With r²SCAN+rVV10, we obtain for Ir2Cu2AgZn4Al in R-3m a magnetic moment of 0.00 μB per formula unit.
Calculations on cubic intermetallic FeIr₇ in Fm3̄m with AM05 (remark: not the ground state) yield a magnetic moment of 3.40 μB per formula unit.
Calculations on KThPt2 in Pmmn with DFT-r2SCAN yield a magnetic moment of 0.00 μB per formula unit.
Calculations on CuAuF5 in P-1 with DFT-PBE yield a magnetic moment of 0.00 μB per formula unit.
Calculations on cubic cadmium manganese telluride CdMn₃Te₄ in P4̄3m with r²SCAN+rVV10 yield a magnetic moment of 0.00 μB per formula unit.
With DFT (LDA), we obtain for tetragonal cesium nickel chloride Cs₂NiCl₅ in I4mm (remark: another spin order may be lower) a magnetic moment of 1.00 μB per formula unit.
With DFT-r2SCAN, we obtain for Li2O in Fddd a magnetic moment of 0.00 μB per formula unit.
With DFT-r2SCAN, we obtain for La3MnFeSb3O14 in R-3m (remark: another spin order may be lower) a magnetic moment of 9.00 μB per formula unit.
With DFT-r2SCAN, we obtain for hexagonal intermetallic YAg₂ in P6/mmm a magnetic moment of 0.00 μB per formula unit.
Calculations on LiMnAsO4 in Pnma with DFT-HSE06 (remark: not the ground state) yield a magnetic moment of 5.00 μB per formula unit.
Calculations on tetragonal intermetallic MnAu in P4/mmm with DFT-HSE06 yield a magnetic moment of 0.00 μB per formula unit.
With DFT-r2SCAN, we obtain for cubic magnesium cobalt rhodium silicide MgCoRhSi in F4̄3m a magnetic moment of 0.00 μB per formula unit.
With DFT-r2SCAN, we obtain for tetragonal Sc₄SbTe₃ in I4/mmm a magnetic moment of 0.00 μB per formula unit.
Calculations on orthorhombic intermetallic MnFe₆Al₅ in Cmmm with BLYP (remark: other calculations of this phase find no net moment) yield a magnetic moment of 4.68 μB per formula unit.
Calculations on tetragonal strontium rhodium ruthenium oxide Sr₈Rh₃RuO₁₆ in I4̄ with DFT-r2SCAN (remark: the magnetic order is undecided) yield a magnetic moment of 4.84 μB per formula unit.
Calculations on monoclinic sodium actinium copper oxide NaAc₂Cu₃O₆ in C2/m with r²SCAN+rVV10 yield a magnetic moment of 0.00 μB per formula unit.
Calculations on RbMoO3(IO3) in Pna21 with DFT-r2SCAN yield a magnetic moment of 0.00 μB per formula unit.
Calculations on tetragonal CuPb₂BS₄ in I4̄ with DFT-r2SCAN yield a magnetic moment of 0.00 μB per formula unit.
With DFT-PBEsol, we obtain for trigonal praseodymium oxysulphide (Pr₂O₂S) in P3̄m1 (remark: other calculations of this phase find no net moment) a magnetic moment of 4.0 μB per formula unit.
Calculations on orthorhombic intermetallic La₂Au in Pnma with DFT-r2SCAN yield a magnetic moment of 0.00 μB per formula unit.
Calculations on orthorhombic Ga₄Ni₃CoIr₄Fe₂Zr₂ in Fmm2 with BLYP (remark: another spin order may be lower) yield a magnetic moment of 5.81 μB per formula unit.
Calculations on tetragonal rubidium calcium vanadium oxide RbCa₂V₃O₁₀ in P4/mmm with PBE+U yield a magnetic moment of 0.00 μB per formula unit.
Calculations on cubic intermetallic Ti₂FeIr in Fm3̄m with optPBE-vdW yield a magnetic moment of 0.83 μB per formula unit.
Calculations on tetragonal intermetallic RhPd₄Ni₄ in I4/mmm with r²SCAN+rVV10 yield a magnetic moment of 6.12 μB per formula unit.